Simulation summary

potassium fluoride (KF) (Pm-3m, no. 221) was studied in r2SCAN, where its mean Bader charge on potassium atoms equals 0.87 e and its mean Bader charge on fluorine atoms equals -0.87 e. UPtGe (Pnma, no. 62) was studied in r2SCAN, where its mean Bader charge on uranium atoms equals 1.62 e, its mean Bader charge on platinum atoms equals -1.34 e and its mean Bader charge on germanium atoms equals -0.28 e.